Simulation summary

Formula  Symmetry  Theory  Result
Al6 As4 P1 Sb1  P3m1  HISS  unit-cell volume (12 atoms) 278.8 Å³; volume per atom 23.23 Å³
La2 Pt5 Si2  P4/mmm  HSEsol  unit-cell volume 162.5 Å³; number of formula units Z 1
Cu₂V₂O₇ (copper pyrovanadate)  Fdd2  hybrid DFT (HSE06)  unit-cell volume (Z = 8) 1147 Å³; volume per atom 13.03 Å³
NaFe(SeO3)2  P-3m1  DFT (r2SCAN)  unit-cell volume 158.7 Å³; number of formula units Z 1